First-principles data

[r²SCAN+U+rVV10] trigonal NiCu2Tl3Br9 (space group P-3m1): site-projected magnetic moment of Cu = -0.33 μ_B, site-projected magnetic moment of Ni = 1.47 μ_B
[DFT (r2SCAN)] Na3Rh2VS6 (space group C2/m): site-projected magnetic moment of V = 1.74 μ_B
[DFT (r2SCAN)] Ti3Mn5B2 (space group P4/mbm): site-projected magnetic moment of B = -0.18 μ_B
[r²SCAN+rVV10] RbLiPaBr6 (space group P-31c): site-projected magnetic moment of Pa = 0.97 μ_B
[r²SCAN+U+rVV10] Na3MoCl6 (space group P-31c): site-projected magnetic moment of Mo = 2.17 μ_B
[DFT (r2SCAN)] hexagonal Nb3MnSe6 (space group P6322): site-projected magnetic moment of Mn = 4.22 μ_B
[DFT (r2SCAN)] hcp Fe: site-projected magnetic moment of Fe = 2.87 μ_B [expt.: Fe (γ (fcc)): ordered moment = 0.7 μB (for Fe, precipitates in fcc copper, 1.5-4.6 K, neutron diffraction)]
[DFT (r2SCAN)] tetragonal Ni9Fe2Mo (space group P4/mmm): site-projected magnetic moment of Mo = 0.30 μ_B, site-projected magnetic moment of Fe = 3.24 μ_B
[DFT (r2SCAN)] orthorhombic GaPdCe (space group Pnma): site-projected magnetic moment of Ce = 0.94 μ_B
[r²SCAN+rVV10] trigonal SnPuRbCl6 (space group P312): site-projected magnetic moment of Pu = 4.71 μ_B
[DFT (r2SCAN)] trigonal CrMg2PuH8 (space group P-3m1): site-projected magnetic moment of Pu = 4.54 μ_B, site-projected magnetic moment of Cr = -0.93 μ_B
[r²SCAN+rVV10] hexagonal MoVS4 (space group P-6m2): site-projected magnetic moment of V = 0.90 μ_B